We ran r2SCAN+rVV10 on MgHg$_{2}$Te$_{3}$ (Cc) and found that its electron effective mass is 0.08 m₀.